Calculated properties

SmCo₄In₂Si₄ (I4̄2m, no. 121) by GGA-PBE -> cell volume (Z = 2) 344.3 Å³
Pt₃Sn₂Te₂ (P3̄m1, no. 164) by r2SCAN+rVV10 -> cell volume (7 atoms) 154.8 Å³
CeNi₄Ge (Cmmm, no. 65) by GGA-PBE -> cell volume (12 atoms) 172.6 Å³
NiPt (R3̄m, no. 166) by GGA-PBE -> cell volume (hexagonal axes, 6 atoms) 81.37 Å³
TiNbVBi (I4/mmm, no. 139) by r²SCAN -> cell volume (Z = 4) 290.8 Å³, volume per atom 18.17 Å³
Li2CdIn (F-43m) by rSCAN -> cell volume (16 atoms) 304.5 Å³
MnZnF₄ (P1, no. 1) by PET-OMat-S (machine-learned potential) (remark: not the ground state) -> cell volume 306.3 Å³, number of formula units Z 4, volume per atom 12.76 Å³
GeSi2 (P-3m1) by GFN1-xTB (tight binding) -> cell volume (Z = 2) 136.7 Å³
ZrTi₂N₃ (C2/c, no. 15) by LDA -> cell volume 241.4 Å³, number of atoms in the cell 24
BiAl₂O₅ (Pnnm, no. 58) by r2SCAN+rVV10 -> cell volume 676.5 Å³, number of atoms in the cell 64
TaWMoC₃ (R3, no. 146) by vdW-DF2 -> cell volume (hexagonal axes, 18 atoms) 206.7 Å³
cubic perovskite LiTaO₃ by GGA-PBEsol -> cell volume 60.79 Å³, number of atoms in the cell 5
Cu₂AuCl₆ (C2/c, no. 15) by r2SCAN+U+rVV10 -> cell volume 819.4 Å³, number of formula units Z 4
ordered Ga₀.₆Al₀.₄P₀.₆As₀.₄ (Imm2, no. 44) by GFN1-xTB (tight binding) -> cell volume (20 atoms) 447.7 Å³
NbWS₂Te₂ (P6̄m2, no. 187) by rVV10 -> cell volume 137.7 Å³, number of atoms in the cell 6
Sr2FeO3F (P4/nmm) by GGA-PBE -> cell volume 199.1 Å³, number of atoms in the cell 14, volume per atom 14.22 Å³